DFT results

Task: estimate the WC result for YPdAu4 [F-43m] (remark: doubtful: it includes the strain energy of another functional's geometry).
Answer: energy difference ΔE with respect to the R3m phase 64.80 meV/atom